First-principles data

Task: estimate the GW (G0W0 from r2SCAN) result for Ba₃OsON₄ (I4/mcm) (start: r²SCAN).
Answer: calculated E_g 2.6 eV